Simulation summary

pyrochlore-type La2Zr2O7 by PBEsol -> conventional cell volume (88 atoms) 1236 Å³
hexagonal ZrTiVN (P-6m2, #187) by PBEsol -> unit cell volume (8 atoms) 111.5 Å³
triclinic PrBi7In8O24 (P1, #1) by r²SCANh -> volume of the unit cell (Z = 1) 557.6 Å³, volume per atom 13.94 Å³
tetragonal Ra2GeO4 (I4/mmm, #139) by PBEsol -> conventional cell volume (14 atoms) 219.1 Å³